DFT results

Formula & Symmetry & Theory & Formation energy [eV/atom] \\
\hline
C19H15FO2 & P-1 & r²SCAN+rVV10 & -0.18 \\